formula  space group  functional  result
RbY2TlSe4  P-6m2  rSCAN  volume of the unit cell (8 atoms) 238.7 Å³
Mn$_2$AlAs$_3$  P$\bar{6}$m2, no. 187  MACE-MPA-0 (machine-learned potential)  volume of the unit cell (Z = 1) 103.7 Å³; volume per atom 17.28 Å³
PuRh$_3$  Pm$\bar{3}$m, no. 221  DFT-r2SCAN  volume of the unit cell 64.84 Å³; number of atoms in the cell 4; volume per atom 16.21 Å³
silver aluminum sulfide  P3m1, no. 156  DFT-HSE06  volume of the unit cell 73.55 Å³; number of atoms in the cell 4